First-principles data

Sr2Pd3P3 [Immm]
functional: DFT (r2SCAN)
net magnetic moment: 0.00 μB/formula unit

CoTa9O24 [P1]
functional: r2SCAN+rVV10
net magnetic moment: 0.00 μB/formula unit

Mg2HgO3 [Pmmn]
functional: r2SCAN+rVV10
net magnetic moment: 0.00 μB/formula unit

L10 FePt
functional: OFR2
net magnetic moment: 3.29 μB/formula unit

HgMnSSe [Cm]
functional: DFT-PBEsol
remark: another spin order may be lower
net magnetic moment: 4.99 μB/formula unit

Ac2PtTe [P63/mmc]
functional: r2SCAN+rVV10
net magnetic moment: 0.00 μB/formula unit

SrCuS2O6 [P-1]
functional: DFT (r2SCAN)
remark: the magnetic order is undecided
net magnetic moment: 0.81 μB/formula unit

A15 V3Ga
functional: DFT-PBEsol
remark: doubtful
net magnetic moment: 0.19 μB/formula unit

MgZrNi4 [F-43m]
functional: DFT (r2SCAN)
net magnetic moment: 0.00 μB/formula unit

K3Ca2Y3Se8 [Pm]
functional: r2SCAN+rVV10
net magnetic moment: 0.00 μB/formula unit

Tb2MgNi2 [P4/mbm]
functional: DFT (r2SCAN)
remark: 4f moments left out
net magnetic moment: 0.00 μB/formula unit

CaZnHf2N4 [P-3m1]
functional: DFT (r2SCAN)
net magnetic moment: 0.00 μB/formula unit